* Cr<sub>2</sub>GaKO<sub>8</sub> in #12: DFT (r2SCAN) vibrational entropy (50 K) 26 J/(mol K), vibrational entropy (100 K) 79 J/(mol K), vibrational entropy (200 K) 178 J/(mol K), vibrational entropy (298 K) 256 J/(mol K), vibrational entropy (600 K) 427 J/(mol K), vibrational entropy (1000 K) 570 J/(mol K)
* V<sub>2</sub>Sr<sub>3</sub>O<sub>6</sub> in #2: r²SCAN+U vibrational entropy (50 K) 14 J/(mol K), vibrational entropy (100 K) 59 J/(mol K), vibrational entropy (200 K) 160 J/(mol K), vibrational entropy (298 K) 242 J/(mol K), vibrational entropy (600 K) 415 J/(mol K), vibrational entropy (1000 K) 550 J/(mol K)
* Heusler GaHfNi<sub>2</sub>: DFT (r2SCAN) vibrational entropy (50 K) 16.4 J/(mol K), vibrational entropy (100 K) 52.0 J/(mol K), vibrational entropy (200 K) 108.8 J/(mol K), vibrational entropy (298 K) 146.0 J/(mol K), vibrational entropy (600 K) 214.0 J/(mol K), vibrational entropy (1000 K) 264.8 J/(mol K)
* Ir<sub>3</sub>MgSi<sub>7</sub> in #167: DFT (r2SCAN) vibrational entropy (50 K) 15 J/(mol K), vibrational entropy (100 K) 68 J/(mol K), vibrational entropy (200 K) 182 J/(mol K), vibrational entropy (298 K) 271 J/(mol K), vibrational entropy (600 K) 449 J/(mol K), vibrational entropy (1000 K) 586 J/(mol K)
* Sr2C3 in Fdd2: DFT (r2SCAN) vibrational entropy (50 K) 13.0 J/(mol K), vibrational entropy (100 K) 40.0 J/(mol K), vibrational entropy (200 K) 87.5 J/(mol K), vibrational entropy (298 K) 122.0 J/(mol K), vibrational entropy (600 K) 194.0 J/(mol K), vibrational entropy (1000 K) 252.5 J/(mol K)
* Bi2NiGaO6 in R3: r²SCAN+U vibrational entropy (50 K) 20 J/(mol K), vibrational entropy (100 K) 64 J/(mol K), vibrational entropy (200 K) 155 J/(mol K), vibrational entropy (298 K) 231 J/(mol K), vibrational entropy (600 K) 388 J/(mol K), vibrational entropy (1000 K) 511 J/(mol K)
* SnSr<sub>5</sub>Te<sub>6</sub> in #12: r²SCAN+rVV10 vibrational entropy (50 K) 102 J/(mol K), vibrational entropy (100 K) 253 J/(mol K), vibrational entropy (200 K) 443 J/(mol K), vibrational entropy (298 K) 559 J/(mol K), vibrational entropy (600 K) 767 J/(mol K), vibrational entropy (1000 K) 919 J/(mol K)
* SrPtIrO6 in P312: DFT (r2SCAN) vibrational entropy (50 K) 18.0 J/(mol K), vibrational entropy (100 K) 53.1 J/(mol K), vibrational entropy (200 K) 122.4 J/(mol K), vibrational entropy (298 K) 182.7 J/(mol K), vibrational entropy (600 K) 316.8 J/(mol K), vibrational entropy (1000 K) 425.7 J/(mol K)
* Ta<sub>2</sub>BaK<sub>2</sub>O<sub>7</sub> in #139: DFT (r2SCAN) vibrational entropy (50 K) 20 J/(mol K), vibrational entropy (100 K) 80 J/(mol K), vibrational entropy (200 K) 197 J/(mol K), vibrational entropy (298 K) 288 J/(mol K), vibrational entropy (600 K) 474 J/(mol K), vibrational entropy (1000 K) 620 J/(mol K)
* MnMg<sub>3</sub>Se<sub>4</sub> in #31: r²SCAN+rVV10 vibrational entropy (50 K) 36.8 J/(mol K), vibrational entropy (100 K) 96.8 J/(mol K), vibrational entropy (200 K) 198.4 J/(mol K), vibrational entropy (298 K) 268.8 J/(mol K), vibrational entropy (600 K) 403.2 J/(mol K), vibrational entropy (1000 K) 503.2 J/(mol K)
* LaGa<sub>3</sub>B<sub>4</sub>O<sub>12</sub> in #155: DFT (r2SCAN) vibrational entropy (50 K) 16 J/(mol K), vibrational entropy (100 K) 64 J/(mol K), vibrational entropy (200 K) 186 J/(mol K), vibrational entropy (298 K) 296 J/(mol K), vibrational entropy (600 K) 554 J/(mol K), vibrational entropy (1000 K) 782 J/(mol K)
* Ni4Ta2O9 in P-3c1: r²SCAN+U vibrational entropy (50 K) 15 J/(mol K), vibrational entropy (100 K) 63 J/(mol K), vibrational entropy (200 K) 180 J/(mol K), vibrational entropy (298 K) 284 J/(mol K), vibrational entropy (600 K) 508 J/(mol K), vibrational entropy (1000 K) 692 J/(mol K)
* Ca3WO6 in P21/c: DFT (r2SCAN) vibrational entropy (50 K) 13 J/(mol K), vibrational entropy (100 K) 50 J/(mol K), vibrational entropy (200 K) 134 J/(mol K), vibrational entropy (298 K) 205 J/(mol K), vibrational entropy (600 K) 357 J/(mol K), vibrational entropy (1000 K) 479 J/(mol K)
* GeIrSe in #4: DFT (r2SCAN) vibrational entropy (50 K) 6.0 J/(mol K), vibrational entropy (100 K) 25.8 J/(mol K), vibrational entropy (200 K) 63.6 J/(mol K), vibrational entropy (298 K) 90.6 J/(mol K), vibrational entropy (600 K) 140.7 J/(mol K), vibrational entropy (1000 K) 178.5 J/(mol K)
* Ta2MoO6 in P-31m: r²SCAN+U vibrational entropy (50 K) 10.8 J/(mol K), vibrational entropy (100 K) 40.5 J/(mol K), vibrational entropy (200 K) 108.0 J/(mol K), vibrational entropy (298 K) 168.3 J/(mol K), vibrational entropy (600 K) 302.4 J/(mol K), vibrational entropy (1000 K) 411.3 J/(mol K)
* half-Heusler ScNiBi in F-43m: DFT (r2SCAN) vibrational entropy (50 K) 9.9 J/(mol K), vibrational entropy (100 K) 33.9 J/(mol K), vibrational entropy (200 K) 74.4 J/(mol K), vibrational entropy (298 K) 102.0 J/(mol K), vibrational entropy (600 K) 152.7 J/(mol K), vibrational entropy (1000 K) 190.8 J/(mol K)